{"compound": "tetragonal HfTi2Pd4Sb4", "space_group": "I-42m", "system": "at a temperature of 600 K", "method": "r2SCAN", "frequency below which phonons contribute 50% of κL in 100 nm grains [cm^-1]": 51, "frequency below which phonons contribute 90% of κL in 100 nm grains [cm^-1]": 101}